Calculated properties

crystal  space group  system  method  result
Ba2LaFe3O9  P-3m1  neutral Fe vacancy (site 2 of 2), 45-atom cell  r2SCAN meta-GGA  near-Fermi-level density of states (DOS, window half-width ≈ 0.4 eV) 0.106 states/eV per atom; DOS spin polarization near EF 36.29 %; net spin magnetic moment per cell 31 μ_B; maximum spin magnetic moment on a single atom 3.357 μ_B
rhombohedral Zr5Ti2N7  R-3m  W_Ti, 25% W  DFT (PBEsol)  near-Fermi-level density of states (DOS, window half-width ≈ 0.4 eV) 0.363 states/eV per atom
hexagonal SrAuP  P-6m2  -  DFT (PBEsol)  near-Fermi-level density of states (DOS, window half-width ≈ 0.4 eV) 0.207 states/eV per atom
Rh3IrGe4  Pm  -  r2SCAN+SOC  near-Fermi-level density of states (DOS, window half-width ≈ 0.4 eV) 0.451 states/eV per atom